BaBr2F2Sr (P4mm) by r²SCAN -> unit cell volume 142.1 Å³, number of atoms in the cell 6
Mg5ZnO6 (C2/m) by SevenNet-0 (machine-learned potential) -> unit cell volume 233.5 Å³, number of atoms in the cell 24
CuV3 (Pm-3n) by BEEF-vdW -> conventional cell volume (Z = 2) 105.3 Å³
Hf2WGeO8 (P2) by r²SCAN -> cell volume V (Z = 1) 165.3 Å³
ZnS (P3m1) by HISS -> volume of the unit cell 939.7 Å³, number of atoms in the cell 48
HfPdZn2 (F-43m) by r²SCAN -> volume of the unit cell (16 atoms) 251.9 Å³
N6Nb3Ti2V (Cm) by GGA-PBE -> unit cell volume (Z = 2) 242.9 Å³
Ti3W2 (R-3m) by r²SCAN -> unit cell volume (hexagonal axes) 246.4 Å³, number of formula units Z 3, volume per atom 16.43 Å³